{"compound": "hexagonal Cs3KO", "space_group": "P63/mmc", "method": "r²SCAN", "unit cell volume (20 atoms) [Å³]": 1115}
{"compound": "tetragonal AgClF", "space_group": "P41", "method": "r²SCAN", "unit cell volume [Å³]": 238.7, "number of atoms in the cell": 12}
{"compound": "monoclinic TiNiSi", "space_group": "C2/m", "method": "PBEsol", "unit-cell volume (Z = 4) [Å³]": 155.7}
{"compound": "WVTiC3", "space_group": "P-6", "method": "PBEsol", "conventional cell volume [Å³]": 59.70, "number of atoms in the cell": 6}
{"compound": "MoNiCu", "space_group": "P-6m2", "method": "LDA", "volume of the conventional unit cell (Z = 1) [Å³]": 35.65, "volume per atom [Å³]": 11.88}
{"compound": "monoclinic NaTiHfTe4", "space_group": "Cm", "method": "PBEsol", "unit cell volume [Å³]": 415.7, "number of formula units Z": 2}
{"compound": "tetragonal RaAg2GeS4", "space_group": "I-42m", "method": "r²SCAN", "conventional cell volume [Å³]": 391.5, "number of formula units Z": 2}
{"compound": "tetragonal BaTiO3", "space_group": "P4mm", "method": "optB88-vdW", "unit cell volume [Å³]": 66.85, "number of atoms in the cell": 5, "volume per atom [Å³]": 13.37}